Simulation summary

PET-OMat-S (machine-learned potential) gives V6NiP (space group Pm-3) a volume of the unit cell (8 atoms) of 100.2 Å³. HSE06+D3 gives Bi2S2IBr (space group Pmm2) a volume of the unit cell (6 atoms) of 186.3 Å³. r2SCAN predicts that CoFe3S4 (space group I-42m) has a volume of the unit cell (16 atoms) of 297.0 Å³. r2SCAN+rVV10 gives In2HfGeTe6 (space group P3) a volume of the unit cell (Z = 6) of 1939 Å³ and a volume per atom of 32.31 Å³. PBEsol gives Ni8Ge3Si5 (space group Pm) a volume of the unit cell (16 atoms) of 196.7 Å³. r2SCAN+rVV10 predicts that Sn3As4 (space group P-3m1) has a volume of the unit cell (Z = 1) of 193.6 Å³ and a volume per atom of 27.66 Å³. PBE gives zinc-blende GaP a volume of the unit cell (8 atoms) of 166.7 Å³ and a volume per atom of 20.84 Å³. PBEsol predicts that LaYBi2 (space group P4/mmm) has a volume of the unit cell (Z = 1) of 131.6 Å³.